La2OTe2 (Ibam) | HSE06+SOC | conductivity-to-relaxation-time ratio (undoped, a direction, 300 K): 7.9e-06 ×10¹⁸ per Ω m s | conductivity-to-relaxation-time ratio (undoped, a direction, 600 K): 0.0061 ×10¹⁸ per Ω m s | conductivity-to-relaxation-time ratio (undoped, a direction, 900 K): 0.072 ×10¹⁸ per Ω m s | ratio of b-axis electrical conductivity to relaxation time at room temperature without doping: 8.7e-06 ×10¹⁸ per Ω m s | ratio of b-axis electrical conductivity to relaxation time at 600 K without doping: 0.0073 ×10¹⁸ per Ω m s | ratio of b-axis electrical conductivity to relaxation time at 900 K without doping: 0.092 ×10¹⁸ per Ω m s
LiSrSb (Pnma, no. 62) | HSE06+SOC | conductivity-to-relaxation-time ratio (undoped, a direction, 600 K): 0.00021 ×10¹⁸ per Ω m s | conductivity-to-relaxation-time ratio (undoped, a direction, 900 K): 0.010 ×10¹⁸ per Ω m s | ratio of b-axis electrical conductivity to relaxation time at 600 K without doping: 0.00025 ×10¹⁸ per Ω m s | ratio of b-axis electrical conductivity to relaxation time at 900 K without doping: 0.013 ×10¹⁸ per Ω m s | ratio of c-axis electrical conductivity to relaxation time at 600 K without doping: 0.00014 ×10¹⁸ per Ω m s | ratio of c-axis electrical conductivity to relaxation time at 900 K without doping: 0.0082 ×10¹⁸ per Ω m s
In2Te2Se (Cc) | HSE06+SOC | σ/τ (undoped, best-conducting axis, 900 K): 0.00039 ×10¹⁸ per Ω m s | undoped electrical conductivity normalised by relaxation time τ (second principal axis, 900 K): 0.00037 ×10¹⁸ per Ω m s | undoped σ/τ along the least conducting axis at 900 K: 0.00032 ×10¹⁸ per Ω m s
arsenopyrite-type rhodium diphosphide (P2_1/c, no. 14) | HSE06+SOC | intrinsic conductivity per unit relaxation time (σ/τ) at T = 600 K: 0.0062 ×10¹⁸ per Ω m s | intrinsic conductivity per unit relaxation time (σ/τ) at T = 900 K: 0.16 ×10¹⁸ per Ω m s
Al2GeSe (I-42d) | r2SCAN+SOC | intrinsic conductivity per unit relaxation time (σ/τ) at T = 900 K: 0.0012 ×10¹⁸ per Ω m s
Be2GeSiP4 (I-4, no. 82) | HSE06+SOC | conductivity-to-relaxation-time ratio (undoped, a direction, 900 K): 0.00042 ×10¹⁸ per Ω m s | ratio of c-axis electrical conductivity to relaxation time at 900 K without doping: 0.00036 ×10¹⁸ per Ω m s
Ba4YCuW2O12 (P4/mmm, no. 123) | HSE06+SOC | intrinsic conductivity per unit relaxation time (σ/τ) at T = 900 K: 0.0035 ×10¹⁸ per Ω m s
SiTe2 (P21/c) | r2SCAN+SOC (remark: The undoped crystal's own electrons and holes change the coefficient by 10 μV/K or more up to 10¹⁸ per cm³ at 900 K, and the second set's often at heavier doping and lower temperature too. Those values hang on the gap, and on giving electrons and holes the same relaxation time. r2SCAN usually makes a gap too narrow. HSE06 gives these bands a gap of 1.17 eV) | σ/τ (undoped, best-conducting axis, 600 K): 0.0020 ×10¹⁸ per Ω m s | σ/τ (undoped, best-conducting axis, 900 K): 0.054 ×10¹⁸ per Ω m s | undoped electrical conductivity normalised by relaxation time τ (second principal axis, 600 K): 0.0014 ×10¹⁸ per Ω m s | undoped electrical conductivity normalised by relaxation time τ (second principal axis, 900 K): 0.036 ×10¹⁸ per Ω m s | undoped σ/τ along the least conducting axis at 600 K: 0.0013 ×10¹⁸ per Ω m s | undoped σ/τ along the least conducting axis at 900 K: 0.034 ×10¹⁸ per Ω m s
Cu2HgGeSe2S2 (C2, no. 5) | r2SCAN+SOC (remark: The undoped crystal's own electrons and holes change the coefficient by 10 μV/K or more up to 10¹⁹ per cm³ at 300 K, up to 10²⁰ at 600 K and up to 10²⁰ at 900 K, and the second set's often at heavier doping and lower temperature too. Those values, of which some even have their sign reversed, hang on the gap, and on giving electrons and holes the same relaxation time. r2SCAN usually makes a gap too narrow. HSE06 gives these bands a gap of 0.74 eV) | undoped σ/τ along the least conducting axis at room temperature: 0.21 ×10¹⁸ per Ω m s | undoped σ/τ along the least conducting axis at 600 K: 0.97 ×10¹⁸ per Ω m s | undoped σ/τ along the least conducting axis at 900 K: 2.3 ×10¹⁸ per Ω m s
chalcopyrite zinc tin nitride | HSE06+SOC | conductivity-to-relaxation-time ratio (undoped, a direction, 900 K): 0.0062 ×10¹⁸ per Ω m s | ratio of c-axis electrical conductivity to relaxation time at 900 K without doping: 0.0060 ×10¹⁸ per Ω m s
Cu2ZnSiTe2Se2 (C2, no. 5) | HSE06+SOC | σ/τ (undoped, best-conducting axis, 600 K): 2.1e-05 ×10¹⁸ per Ω m s | σ/τ (undoped, best-conducting axis, 900 K): 0.0026 ×10¹⁸ per Ω m s | undoped electrical conductivity normalised by relaxation time τ (second principal axis, 600 K): 2e-05 ×10¹⁸ per Ω m s | undoped electrical conductivity normalised by relaxation time τ (second principal axis, 900 K): 0.0026 ×10¹⁸ per Ω m s | undoped σ/τ along the least conducting axis at 600 K: 1.8e-05 ×10¹⁸ per Ω m s | undoped σ/τ along the least conducting axis at 900 K: 0.0022 ×10¹⁸ per Ω m s
ZrGeTeSe3 (Cmc21) | r2SCAN+SOC (remark: The undoped crystal's own electrons and holes change the coefficient by 10 μV/K or more up to 10¹⁸ per cm³ at 600 K and up to 10¹⁹ at 900 K, and the second set's often at heavier doping and lower temperature too. Those values hang on the gap, and on giving electrons and holes the same relaxation time. r2SCAN usually makes a gap too narrow. HSE06 gives these bands a gap of 0.86 eV) | ratio of c-axis electrical conductivity to relaxation time at room temperature without doping: 5.2e-05 ×10¹⁸ per Ω m s | ratio of c-axis electrical conductivity to relaxation time at 600 K without doping: 0.028 ×10¹⁸ per Ω m s | ratio of c-axis electrical conductivity to relaxation time at 900 K without doping: 0.28 ×10¹⁸ per Ω m s
SrCuScSe2S (Cmcm) | HSE06+SOC | conductivity-to-relaxation-time ratio (undoped, a direction, 900 K): 0.00042 ×10¹⁸ per Ω m s | ratio of b-axis electrical conductivity to relaxation time at 900 K without doping: 0.00019 ×10¹⁸ per Ω m s | ratio of c-axis electrical conductivity to relaxation time at 900 K without doping: 0.00015 ×10¹⁸ per Ω m s
Nb2PdS5 (C2/m) | r2SCAN+SOC (remark: The undoped crystal's own electrons and holes change the coefficient by 10 μV/K or more up to 10²¹ per cm³ at 300 K, up to 10²¹ at 600 K and up to 10²¹ at 900 K, and the second set's often at heavier doping and lower temperature too. Those values, of which some even have their sign reversed, hang on the overlap, and on giving electrons and holes the same relaxation time. r2SCAN can close a real gap. HSE06 gives these bands no gap) | intrinsic conductivity per unit relaxation time (σ/τ) at room temperature: 20 ×10¹⁸ per Ω m s | intrinsic conductivity per unit relaxation time (σ/τ) at T = 600 K: 23 ×10¹⁸ per Ω m s | intrinsic conductivity per unit relaxation time (σ/τ) at T = 900 K: 26 ×10¹⁸ per Ω m s
Hg4CdTeSe4 (I-4m2) | r2SCAN+SOC (remark: The undoped crystal's own electrons and holes change the coefficient by 10 μV/K or more up to 10¹⁹ per cm³ at 300 K, up to 10²⁰ at 600 K and up to 10²⁰ at 900 K, and the second set's often at heavier doping and lower temperature too. Those values, of which some even have their sign reversed, hang on the gap, and on giving electrons and holes the same relaxation time. r2SCAN can close a real gap) | intrinsic conductivity per unit relaxation time (σ/τ) at room temperature: 0.76 ×10¹⁸ per Ω m s | intrinsic conductivity per unit relaxation time (σ/τ) at T = 600 K: 2.1 ×10¹⁸ per Ω m s | intrinsic conductivity per unit relaxation time (σ/τ) at T = 900 K: 3.7 ×10¹⁸ per Ω m s
Sb2SeS2 (R-3m) | HSE06+SOC | intrinsic conductivity per unit relaxation time (σ/τ) at T = 600 K: 0.0047 ×10¹⁸ per Ω m s | intrinsic conductivity per unit relaxation time (σ/τ) at T = 900 K: 0.11 ×10¹⁸ per Ω m s
NaBaBi (P-62m, no. 189) | HSE06+SOC | intrinsic conductivity per unit relaxation time (σ/τ) at room temperature: 7.3e-05 ×10¹⁸ per Ω m s | intrinsic conductivity per unit relaxation time (σ/τ) at T = 600 K: 0.022 ×10¹⁸ per Ω m s | intrinsic conductivity per unit relaxation time (σ/τ) at T = 900 K: 0.19 ×10¹⁸ per Ω m s
Hg2CdTeSe2 (Cmc2_1, no. 36) | r2SCAN+SOC (remark: The undoped crystal's own electrons and holes change the coefficient by 10 μV/K or more up to 10¹⁹ per cm³ at 300 K, up to 10²⁰ at 600 K and up to 10²⁰ at 900 K, and the second set's often at heavier doping and lower temperature too. Those values, of which some even have their sign reversed, hang on the gap, and on giving electrons and holes the same relaxation time. r2SCAN usually makes a gap too narrow. HSE06 gives these bands a gap of 0.29 eV) | conductivity-to-relaxation-time ratio (undoped, a direction, 300 K): 0.40 ×10¹⁸ per Ω m s | conductivity-to-relaxation-time ratio (undoped, a direction, 600 K): 1.1 ×10¹⁸ per Ω m s | conductivity-to-relaxation-time ratio (undoped, a direction, 900 K): 2.1 ×10¹⁸ per Ω m s | ratio of b-axis electrical conductivity to relaxation time at room temperature without doping: 0.46 ×10¹⁸ per Ω m s | ratio of b-axis electrical conductivity to relaxation time at 600 K without doping: 1.3 ×10¹⁸ per Ω m s | ratio of b-axis electrical conductivity to relaxation time at 900 K without doping: 2.3 ×10¹⁸ per Ω m s
LaBi3S6 (P21/m) | HSE06+SOC | intrinsic conductivity per unit relaxation time (σ/τ) at T = 900 K: 0.0023 ×10¹⁸ per Ω m s
grumiplucite (Bi2HgS4) | HSE06+SOC | intrinsic conductivity per unit relaxation time (σ/τ) at T = 900 K: 0.0012 ×10¹⁸ per Ω m s
Li6Nb2O7 (P-1, no. 2) | r2SCAN+SOC (remark: The undoped crystal's own electrons and holes change the coefficient by 10 μV/K or more up to 10¹⁹ per cm³ at 600 K and up to 10²⁰ at 900 K, and the second set's often at heavier doping and lower temperature too. Those values hang on the gap, and on giving electrons and holes the same relaxation time. r2SCAN usually makes a gap too narrow. HSE06 gives these bands a gap of 1.28 eV) | undoped σ/τ along the least conducting axis at room temperature: 0.00043 ×10¹⁸ per Ω m s | undoped σ/τ along the least conducting axis at 600 K: 0.068 ×10¹⁸ per Ω m s | undoped σ/τ along the least conducting axis at 900 K: 0.40 ×10¹⁸ per Ω m s
chalcopyrite cadmium silicon diarsenide | HSE06+SOC | intrinsic conductivity per unit relaxation time (σ/τ) at T = 900 K: 0.00048 ×10¹⁸ per Ω m s
MgSb2Se4 (C2/m, no. 12) | r2SCAN+SOC (remark: The undoped crystal's own electrons and holes change the coefficient by 10 μV/K or more up to 10¹⁸ per cm³ at 900 K, and the second set's often at heavier doping and lower temperature too. Those values hang on the gap, and on giving electrons and holes the same relaxation time. r2SCAN usually makes a gap too narrow. HSE06 gives these bands a gap of 1.21 eV) | intrinsic conductivity per unit relaxation time (σ/τ) at T = 600 K: 0.00060 ×10¹⁸ per Ω m s | intrinsic conductivity per unit relaxation time (σ/τ) at T = 900 K: 0.021 ×10¹⁸ per Ω m s
Bi2Ge3Te6 (R-3m) | HSE06+SOC | conductivity-to-relaxation-time ratio (undoped, a direction, 300 K): 0.052 ×10¹⁸ per Ω m s | conductivity-to-relaxation-time ratio (undoped, a direction, 600 K): 1.0 ×10¹⁸ per Ω m s | conductivity-to-relaxation-time ratio (undoped, a direction, 900 K): 3.4 ×10¹⁸ per Ω m s